1. orthorhombic BaSrFe2Rh2P4 in #21: PBEsol+DMFT largest long-lived d-shell local moment in the paramagnetic state 0.212 μ_B, instantaneous d-shell moment (maximum over sites) 1.745 μ_B, effective mass enhancement 1.208
2. tetragonal Cu2FeI4 in #121: PBEsol+DMFT largest long-lived d-shell local moment in the paramagnetic state 3.863 μ_B, instantaneous d-shell moment (maximum over sites) 3.885 μ_B
3. cubic Ti3Ru in #225: PBEsol+DMFT largest long-lived d-shell local moment in the paramagnetic state 0.716 μ_B, instantaneous d-shell moment (maximum over sites) 1.782 μ_B, effective mass enhancement 1.412
4. cubic MgTi2Ir in #225, in the unit cell of MgSc2Ir: PBEsol+DMFT largest long-lived d-shell local moment in the paramagnetic state 0.363 μ_B, instantaneous d-shell moment (maximum over sites) 1.716 μ_B, effective mass enhancement 1.332
5. L21 MnCo2Al, (001) plane strained biaxially by -0.75%: PBEsol+DMFT largest long-lived d-shell local moment in the paramagnetic state 3.154 μ_B, instantaneous d-shell moment (maximum over sites) 3.394 μ_B
6. orthorhombic Nb2WIrO8 in #44: PBEsol+DMFT largest long-lived d-shell local moment in the paramagnetic state 0.151 μ_B, instantaneous d-shell moment (maximum over sites) 1.419 μ_B, effective mass enhancement 1.045
7. tetragonal Ta2FeIr2CoAl2 in #115: PBEsol+DMFT largest long-lived d-shell local moment in the paramagnetic state 1.285 μ_B, instantaneous d-shell moment (maximum over sites) 1.964 μ_B
8. tetragonal TiRhAl5 in #123, substitutional Ir impurity at the Rh site, 1 out of 4: PBEsol+DMFT largest long-lived d-shell local moment in the paramagnetic state 0.171 μ_B, instantaneous d-shell moment (maximum over sites) 1.656 μ_B
9. CV2 in P-3m1: PBEsol+DMFT largest long-lived d-shell local moment in the paramagnetic state 0.089 μ_B, instantaneous d-shell moment (maximum over sites) 1.770 μ_B, effective mass enhancement 1.205
10. tetragonal V3FeCo4 in #139: PBEsol+DMFT largest long-lived d-shell local moment in the paramagnetic state 0.751 μ_B, instantaneous d-shell moment (maximum over sites) 1.922 μ_B, effective mass enhancement 1.590
11. orthorhombic V2Au2Al3Ga in #69: PBEsol+DMFT largest long-lived d-shell local moment in the paramagnetic state 1.144 μ_B, instantaneous d-shell moment (maximum over sites) 2.208 μ_B, effective mass enhancement 2.183
12. hexagonal Ni2Ge (dinickel germanide) in #194, substitutional Mn impurity at the Ge site, 25% Mn substitution: PBEsol+DMFT largest long-lived d-shell local moment in the paramagnetic state 3.519 μ_B, instantaneous d-shell moment (maximum over sites) 3.683 μ_B
13. tetragonal Ni3Ir4 in #139: PBEsol+DMFT largest long-lived d-shell local moment in the paramagnetic state 0.183 μ_B, instantaneous d-shell moment (maximum over sites) 1.053 μ_B, effective mass enhancement 1.346
14. Ti4Co7Ge6 in Im-3m: PBEsol+DMFT largest long-lived d-shell local moment in the paramagnetic state 0.152 μ_B, instantaneous d-shell moment (maximum over sites) 1.611 μ_B
15. monoclinic CaRuBi2O8 in #10: PBEsol+DMFT largest long-lived d-shell local moment in the paramagnetic state 1.409 μ_B, instantaneous d-shell moment (maximum over sites) 2.068 μ_B
16. tetragonal Re4FeAl5 in #123: PBEsol+DMFT largest long-lived d-shell local moment in the paramagnetic state 0.574 μ_B, instantaneous d-shell moment (maximum over sites) 1.785 μ_B, effective mass enhancement 1.166
17. orthorhombic RuNiPt4 in #38: PBEsol+DMFT largest long-lived d-shell local moment in the paramagnetic state 0.419 μ_B, instantaneous d-shell moment (maximum over sites) 1.643 μ_B, effective mass enhancement 1.387
18. orthorhombic HfTiMn3Ge4 in #42: PBEsol+DMFT largest long-lived d-shell local moment in the paramagnetic state 1.893 μ_B, instantaneous d-shell moment (maximum over sites) 2.578 μ_B
19. Cu2Sb-type manganese aluminum germanide in #129, substitutional Sb impurity at the Al site, 1 out of 8: PBEsol+DMFT largest long-lived d-shell local moment in the paramagnetic state 2.383 μ_B, instantaneous d-shell moment (maximum over sites) 2.862 μ_B
20. trigonal LiMn3S4F2 in #164: PBEsol+DMFT largest long-lived d-shell local moment in the paramagnetic state 4.652 μ_B, instantaneous d-shell moment (maximum over sites) 4.687 μ_B
21. hcp cobalt metal, (0001) face, 13.9 Å slab: PBEsol+DMFT largest long-lived d-shell local moment in the paramagnetic state 0.929 μ_B, instantaneous d-shell moment (maximum over sites) 1.667 μ_B, effective mass enhancement 2.221
22. orthorhombic IrNiPd4 in #38: PBEsol+DMFT largest long-lived d-shell local moment in the paramagnetic state 0.765 μ_B, instantaneous d-shell moment (maximum over sites) 1.036 μ_B
23. GdCoIn5 in P4/mmm: PBEsol+DMFT largest long-lived d-shell local moment in the paramagnetic state 0.118 μ_B, instantaneous d-shell moment (maximum over sites) 1.374 μ_B, effective mass enhancement 1.168
24. tetragonal MnFe2MgN in #123, under biaxial strain of +2% in the (001) plane, other dimensions fixed: PBEsol+DMFT largest long-lived d-shell local moment in the paramagnetic state 2.194 μ_B, instantaneous d-shell moment (maximum over sites) 2.754 μ_B
25. tetragonal CoNi5Al2 in #139: PBEsol+DMFT largest long-lived d-shell local moment in the paramagnetic state 0.876 μ_B, instantaneous d-shell moment (maximum over sites) 1.555 μ_B, effective mass enhancement 2.019
26. RuSbP in Pmn21: PBEsol+DMFT largest long-lived d-shell local moment in the paramagnetic state 0.016 μ_B, instantaneous d-shell moment (maximum over sites) 1.414 μ_B
27. monoclinic Ni2Se3S in #12, C2/m ordered phase, 42% dissimilar pairs: PBEsol+DMFT largest long-lived d-shell local moment in the paramagnetic state 0.095 μ_B, instantaneous d-shell moment (maximum over sites) 1.094 μ_B, effective mass enhancement 1.153
28. tetragonal Fe3CoPdNi in #99: PBEsol+DMFT largest long-lived d-shell local moment in the paramagnetic state 2.577 μ_B, instantaneous d-shell moment (maximum over sites) 2.771 μ_B
29. trigonal Cr2NbWN4 in #156, (0001) plane strained biaxially by -0.8%: PBEsol+DMFT largest long-lived d-shell local moment in the paramagnetic state 0.582 μ_B, instantaneous d-shell moment (maximum over sites) 2.018 μ_B, effective mass enhancement 1.351
30. orthorhombic CoInAl2 in #63: PBEsol+DMFT largest long-lived d-shell local moment in the paramagnetic state 0.100 μ_B, instantaneous d-shell moment (maximum over sites) 1.322 μ_B, effective mass enhancement 1.155
31. tetragonal MnGaSi in #139: PBEsol+DMFT largest long-lived d-shell local moment in the paramagnetic state 0.294 μ_B, instantaneous d-shell moment (maximum over sites) 1.815 μ_B, effective mass enhancement 1.301
32. orthorhombic TaVPt6 in #65, (001) plane strained biaxially by +2.4%: PBEsol+DMFT largest long-lived d-shell local moment in the paramagnetic state 0.795 μ_B, instantaneous d-shell moment (maximum over sites) 2.042 μ_B, effective mass enhancement 1.386